Mo<sub>2</sub>SSe<sub>2</sub>Te (space group P3m1) by HSE06 + SOC → intrinsic σ/τ along the a axis at 300 K 20 ×10¹⁸ per Ω m s, intrinsic σ/τ along the a axis at 600 K 21 ×10¹⁸ per Ω m s, intrinsic σ/τ along the a axis at 900 K 22 ×10¹⁸ per Ω m s
TaTi (space group P4/nmm) by DFT-r2SCAN → absolute value of the nuclear quadrupole coupling constant of tantalum 471 MHz, highest Ta NQR frequency 101 MHz
Ga<sub>3</sub>NiRh<sub>4</sub> (space group R-3m) by DFT-r2SCAN → zz component of the Ni electric-field-gradient tensor in its principal axis system 7.60 ×10²¹ V/m², EFG asymmetry parameter η at the Ni site 0.00, absolute value of the nuclear quadrupole coupling constant of nickel 29.8 MHz, highest Ni NQR frequency 14.9 MHz
Ba2PdGa3Sn4 (space group P-4m2) by DFT-r2SCAN → Ba 5d projected DOS at the Fermi level (states/eV per Ba atom) 0.34, Pd 4d projected DOS at the Fermi level (states/eV per Pd atom) 0.25, Ga 4s projected DOS at the Fermi level (states/eV per Ga atom) 0.092, Ga 4p projected DOS at the Fermi level (states/eV per Ga atom) 0.23, Sn 5s projected DOS at the Fermi level (states/eV per Sn atom) 0.068, Sn 5p projected DOS at the Fermi level (states/eV per Sn atom) 0.39